Computed values

With r2SCAN+rVV10, we obtain for InSe6Ta3 [P6_3/mcm, #193] (remark: metallic, and in good metals electrons carry most of the heat) a K/μ of 1.25, a speed of sound (longitudinal) of 2.99 km s⁻¹, a transverse elastic wave velocity v_t of 1.86 km s⁻¹, an average sound velocity of 2.05 km s⁻¹, a θ_Debye of 210 K and a minimum phonon thermal conductivity of 0.44 W/m-K. With r2SCAN+U, we obtain for MnO6TeZn [P-31c, #163] a K/μ of 2.27, a speed of sound (longitudinal) of 6.36 km s⁻¹, a transverse elastic wave velocity v_t of 3.35 km s⁻¹, an average sound velocity of 3.75 km s⁻¹, a θ_Debye of 506 K and a minimum phonon thermal conductivity of 1.5 W/m-K. With r2SCAN, we obtain for As4Co3La2Ru [P-4m2, #115] (remark: metallic, and in good metals electrons carry most of the heat) a K/μ of 1.82, a speed of sound (longitudinal) of 5.25 km s⁻¹, a transverse elastic wave velocity v_t of 2.95 km s⁻¹, an average sound velocity of 3.29 km s⁻¹, a θ_Debye of 380 K and a minimum phonon thermal conductivity of 0.94 W/m-K. Calculations on Ge4IrPd3 [Pm, #6] with r2SCAN (remark: metallic, and in good metals electrons carry most of the heat) yield a K/μ of 2.38, a speed of sound (longitudinal) of 4.75 km s⁻¹, a transverse elastic wave velocity v_t of 2.47 km s⁻¹, an average sound velocity of 2.76 km s⁻¹, a θ_Debye of 327 K and a minimum phonon thermal conductivity of 0.85 W/m-K. Calculations on Hg3Tb [P6_3/mmc, #194] with r2SCAN (remark: metallic, and in good metals electrons carry most of the heat) yield a K/μ of 3.61, a speed of sound (longitudinal) of 2.68 km s⁻¹, a transverse elastic wave velocity v_t of 1.21 km s⁻¹, an average sound velocity of 1.36 km s⁻¹, a θ_Debye of 142 K and a minimum phonon thermal conductivity of 0.35 W/m-K. With r2SCAN, we obtain for Al2CaSi2Sr [P-3m1, #164] (remark: metallic, and in good metals electrons carry most of the heat) a K/μ of 1.35, a speed of sound (longitudinal) of 6.43 km s⁻¹, a transverse elastic wave velocity v_t of 3.92 km s⁻¹, an average sound velocity of 4.33 km s⁻¹, a θ_Debye of 449 K and a minimum phonon thermal conductivity of 0.96 W/m-K. Calculations on AlInO6Te [P-31c, #163] with r2SCAN yield a K/μ of 1.92, a speed of sound (longitudinal) of 7.07 km s⁻¹, a transverse elastic wave velocity v_t of 3.92 km s⁻¹, an average sound velocity of 4.36 km s⁻¹, a θ_Debye of 583 K and a minimum phonon thermal conductivity of 1.7 W/m-K. Calculations on Al3Ca2H3O8 [Cmce, #64] with r2SCAN yield a K/μ of 2.04, a speed of sound (longitudinal) of 7.50 km s⁻¹, a transverse elastic wave velocity v_t of 4.08 km s⁻¹, an average sound velocity of 4.56 km s⁻¹, a θ_Debye of 610 K and a minimum phonon thermal conductivity of 1.8 W/m-K. With r2SCAN+rVV10, we obtain for C28H38Br2Cu2N2P2PtS2 [P-1, #2] a K/μ of 2.12, a speed of sound (longitudinal) of 2.94 km s⁻¹, a transverse elastic wave velocity v_t of 1.58 km s⁻¹, an average sound velocity of 1.76 km s⁻¹, a θ_Debye of 238 K and a minimum phonon thermal conductivity of 0.69 W/m-K. Calculations on K2SrBr4 [Pbam] with r2SCAN+rVV10 yield a K/μ of 2.19, a speed of sound (longitudinal) of 2.98 km s⁻¹, a transverse elastic wave velocity v_t of 1.58 km s⁻¹, an average sound velocity of 1.77 km s⁻¹, a θ_Debye of 160 K and a minimum phonon thermal conductivity of 0.32 W/m-K. Calculations on Ba8In2Si [C2/m, #12] with r2SCAN (remark: metallic, and in good metals electrons carry most of the heat) yield a K/μ of 1.63, a speed of sound (longitudinal) of 2.50 km s⁻¹, a transverse elastic wave velocity v_t of 1.45 km s⁻¹, an average sound velocity of 1.61 km s⁻¹, a θ_Debye of 135 K and a minimum phonon thermal conductivity of 0.24 W/m-K. Calculations on MoCoIr2 [Cmcm] with r2SCAN (remark: metallic, and in good metals electrons carry most of the heat) yield a K/μ of 2.00, a speed of sound (longitudinal) of 5.54 km s⁻¹, a transverse elastic wave velocity v_t of 3.04 km s⁻¹, an average sound velocity of 3.38 km s⁻¹, a θ_Debye of 422 K and a minimum phonon thermal conductivity of 1.1 W/m-K. Calculations on Sb3Se6Sr [P2_1/m, #11] with r2SCAN+rVV10 (remark: metallic, and in good metals electrons carry most of the heat) yield a K/μ of 2.34, a speed of sound (longitudinal) of 3.08 km s⁻¹, a transverse elastic wave velocity v_t of 1.60 km s⁻¹, an average sound velocity of 1.79 km s⁻¹, a θ_Debye of 176 K and a minimum phonon thermal conductivity of 0.38 W/m-K. With r2SCAN+rVV10, we obtain for AgPSr2 [R-3m, #166] a K/μ of 1.70, a speed of sound (longitudinal) of 3.63 km s⁻¹, a transverse elastic wave velocity v_t of 2.08 km s⁻¹, an average sound velocity of 2.31 km s⁻¹, a θ_Debye of 216 K and a minimum phonon thermal conductivity of 0.43 W/m-K. With r2SCAN+U, we obtain for olivine LMP a K/μ of 1.98, a speed of sound (longitudinal) of 6.66 km s⁻¹, a transverse elastic wave velocity v_t of 3.66 km s⁻¹, an average sound velocity of 4.07 km s⁻¹, a θ_Debye of 549 K and a minimum phonon thermal conductivity of 1.6 W/m-K. Calculations on Fe3Ge2 [R-3m, #166] with r2SCAN (remark: metallic, and in good metals electrons carry most of the heat) yield a K/μ of 1.87, a speed of sound (longitudinal) of 5.30 km s⁻¹, a transverse elastic wave velocity v_t of 2.96 km s⁻¹, an average sound velocity of 3.30 km s⁻¹, a θ_Debye of 410 K and a minimum phonon thermal conductivity of 1.1 W/m-K. Calculations on BaSrRhO4 [I4mm] with r2SCAN (remark: metallic, and in good metals electrons carry most of the heat) yield a K/μ of 2.22, a speed of sound (longitudinal) of 5.65 km s⁻¹, a transverse elastic wave velocity v_t of 2.99 km s⁻¹, an average sound velocity of 3.35 km s⁻¹, a θ_Debye of 409 K and a minimum phonon thermal conductivity of 1.1 W/m-K. With r2SCAN+rVV10, we obtain for Au2S4SiSr [I222, #23] a K/μ of 3.13, a speed of sound (longitudinal) of 3.03 km s⁻¹, a transverse elastic wave velocity v_t of 1.43 km s⁻¹, an average sound velocity of 1.61 km s⁻¹, a θ_Debye of 169 K and a minimum phonon thermal conductivity of 0.41 W/m-K. Calculations on Ti3SnO8 [P2] with r2SCAN yield a K/μ of 2.36, a speed of sound (longitudinal) of 8.19 km s⁻¹, a transverse elastic wave velocity v_t of 4.26 km s⁻¹, an average sound velocity of 4.77 km s⁻¹, a θ_Debye of 646 K and a minimum phonon thermal conductivity of 1.9 W/m-K. With r2SCAN, we obtain for CaGaPtSn [Amm2, #38] (remark: metallic, and in good metals electrons carry most of the heat) a K/μ of 1.89, a speed of sound (longitudinal) of 3.91 km s⁻¹, a transverse elastic wave velocity v_t of 2.18 km s⁻¹, an average sound velocity of 2.43 km s⁻¹, a θ_Debye of 263 K and a minimum phonon thermal conductivity of 0.61 W/m-K. With r2SCAN+U, we obtain for FeGeNi2O6 [P1, #1] a K/μ of 2.28, a speed of sound (longitudinal) of 7.57 km s⁻¹, a transverse elastic wave velocity v_t of 3.99 km s⁻¹, an average sound velocity of 4.46 km s⁻¹, a θ_Debye of 624 K and a minimum phonon thermal conductivity of 1.9 W/m-K. Calculations on Rh5Sr2Zn5 [Pmmm, #47] with r2SCAN (remark: metallic, and in good metals electrons carry most of the heat) yield a K/μ of 2.18, a speed of sound (longitudinal) of 4.78 km s⁻¹, a transverse elastic wave velocity v_t of 2.55 km s⁻¹, an average sound velocity of 2.85 km s⁻¹, a θ_Debye of 328 K and a minimum phonon thermal conductivity of 0.82 W/m-K. With r2SCAN, we obtain for Au4CaSn [F-43m, #216] (remark: metallic, and in good metals electrons carry most of the heat) a K/μ of 3.57, a speed of sound (longitudinal) of 3.30 km s⁻¹, a transverse elastic wave velocity v_t of 1.49 km s⁻¹, an average sound velocity of 1.68 km s⁻¹, a θ_Debye of 183 K and a minimum phonon thermal conductivity of 0.46 W/m-K. Calculations on Au3GaY2 [Pmm2, #25] with r2SCAN (remark: metallic, and in good metals electrons carry most of the heat) yield a K/μ of 2.95, a speed of sound (longitudinal) of 3.61 km s⁻¹, a transverse elastic wave velocity v_t of 1.75 km s⁻¹, an average sound velocity of 1.96 km s⁻¹, a θ_Debye of 211 K and a minimum phonon thermal conductivity of 0.52 W/m-K.